Calculations on EuCd2Sb2 in P-3m1 with r2SCAN+rVV10 yield a volume of the conventional unit cell of 146.3 Å³ and a number of atoms in the cell of 5.
With GGA-PBEsol, we obtain for AlWN2 in P-6m2 a volume of the conventional unit cell of 114.3 Å³ and a number of formula units Z of 3.